DFT results

Compound, Space group, Method, "KR (300 K, HSE06) [GPa]"
monoclinic Ti2Si2O7, C2/m, "hybrid HSE06, Reuss's bound at 300 K", 157.4